Task: estimate the DFT (LDA) result for hexagonal HfScN [P6̄m2].
Answer: unit cell volume (6 atoms) 87.82 Å³ and volume per atom 14.64 Å³

Q: What does MACE-MPA-0 (machine-learned potential) give for trigonal Al₃SbAs₂ [P3m1]?
A: The volume of the unit cell (Z = 1) is 151.4 Å³.

Task: estimate the DFT-r2SCAN result for tetragonal Cd₅OS₄ [I4̄m2].
Answer: unit cell volume 463.0 Å³ and number of formula units Z 2

Q: What does DFT-PBEsol give for tetragonal ordered Mg₀.₂Zn₀.₈O [I4/mmm] (remark: doubtful: it relaxed to a cell whose proportions differ from the given one's by over 8%)?
A: The unit-cell volume (20 atoms) is 193.7 Å³.